Calculated properties

When ScMgYS4 (No. 74) (temp. 300 K) is calculated with DFT (r2SCAN), the 100 × F_cubic/F_harmonic at classical thermal displacements is 19, the percent 4-phonon contribution to τ⁻¹ of heat-carrying phonons is 6 and the coherence contribution to lattice thermal conductivity in percent is 3.
We ran DFT (r2SCAN) on BeZnSe2 (No. 156) (temp. 300 K) and found that its 100 × F_cubic/F_harmonic at classical thermal displacements is 18, its percent 4-phonon contribution to τ⁻¹ of heat-carrying phonons is 10 and its coherence contribution to lattice thermal conductivity in percent is 0.00.
When VPbO3 (No. 99) (temp. 300 K) is calculated with r²SCAN+U, the 100 × F_cubic/F_harmonic at classical thermal displacements is 17, the percent 4-phonon contribution to τ⁻¹ of heat-carrying phonons is 9 and the coherence contribution to lattice thermal conductivity in percent is 2.
When Cr2O3 (R-3c) (at 600 K) is calculated with r²SCAN+U, the 100 × F_cubic/F_harmonic at classical thermal displacements is 19, the percent 4-phonon contribution to τ⁻¹ of heat-carrying phonons is 4 and the coherence contribution to lattice thermal conductivity in percent is 2.
We ran DFT (r2SCAN) on BaZnS2O8 (No. 147) (temp. 300 K) and found that its 100 × F_cubic/F_harmonic at classical thermal displacements is 13, its percent 4-phonon contribution to τ⁻¹ of heat-carrying phonons is 15 and its coherence contribution to lattice thermal conductivity in percent is 17.
We ran r²SCAN+U on Mn4Be3Si3O12Se (No. 218) (temp. 300 K) and found that its 100 × F_cubic/F_harmonic at classical thermal displacements is 15, its percent 4-phonon contribution to τ⁻¹ of heat-carrying phonons is 7 and its coherence contribution to lattice thermal conductivity in percent is 6.
When TbNaSe2 (No. 166) (temp. 600 K) is calculated with r²SCAN+rVV10, the 100 × F_cubic/F_harmonic at classical thermal displacements is 29, the percent 4-phonon contribution to τ⁻¹ of heat-carrying phonons is 19 and the coherence contribution to lattice thermal conductivity in percent is 9.
When CrAlGeO6 (No. 102) (temp. 300 K) is calculated with r²SCAN+U, the 100 × F_cubic/F_harmonic at classical thermal displacements is 14, the percent 4-phonon contribution to τ⁻¹ of heat-carrying phonons is 3 and the coherence contribution to lattice thermal conductivity in percent is 3.
When Ca5Bi3F (I4/mcm) (at 600 K) is calculated with r²SCAN+rVV10, the 100 × F_cubic/F_harmonic at classical thermal displacements is 26, the percent 4-phonon contribution to τ⁻¹ of heat-carrying phonons is 19 and the coherence contribution to lattice thermal conductivity in percent is 31.
When Sn3GeO8 (Immm) (at 300 K) is calculated with DFT (r2SCAN), the 100 × F_cubic/F_harmonic at classical thermal displacements is 13, the percent 4-phonon contribution to τ⁻¹ of heat-carrying phonons is 3 and the coherence contribution to lattice thermal conductivity in percent is 1.
When alpha-sodium manganese dioxide (No. 12) (temp. 300 K) is calculated with r²SCAN+U, the 100 × F_cubic/F_harmonic at classical thermal displacements is 16, the percent 4-phonon contribution to τ⁻¹ of heat-carrying phonons is 16 and the coherence contribution to lattice thermal conductivity in percent is 2.
When orthorhombic tantalum(V) nitride (temp. 300 K) is calculated with DFT (r2SCAN), the 100 × F_cubic/F_harmonic at classical thermal displacements is 12, the percent 4-phonon contribution to τ⁻¹ of heat-carrying phonons is 5 and the coherence contribution to lattice thermal conductivity in percent is 3.
We ran DFT (r2SCAN) on 8H-zinc sulfide (temp. 300 K) and found that its 100 × F_cubic/F_harmonic at classical thermal displacements is 21, its percent 4-phonon contribution to τ⁻¹ of heat-carrying phonons is 17 and its coherence contribution to lattice thermal conductivity in percent is 1.
We ran DFT (r2SCAN) on SnBe2SiP4 (No. 82) (temp. 300 K) and found that its 100 × F_cubic/F_harmonic at classical thermal displacements is 15, its percent 4-phonon contribution to τ⁻¹ of heat-carrying phonons is 4 and its coherence contribution to lattice thermal conductivity in percent is 0.00.
When IrSb3S6 (P21/m) (at 600 K) is calculated with r²SCAN+rVV10, the 100 × F_cubic/F_harmonic at classical thermal displacements is 23, the percent 4-phonon contribution to τ⁻¹ of heat-carrying phonons is 16 and the coherence contribution to lattice thermal conductivity in percent is 19.
We ran r²SCAN+rVV10 on RbTbSe2 (R-3m) (at 600 K) and found that its 100 × F_cubic/F_harmonic at classical thermal displacements is 30, its percent 4-phonon contribution to τ⁻¹ of heat-carrying phonons is 16 and its coherence contribution to lattice thermal conductivity in percent is 6.